Crystal; Symmetry; Method; Net moment [μB/formula unit]
Mo2C; P63/mmc; r2SCAN; 0.00
CrTi2O5; C2/c; r2SCAN; 2.0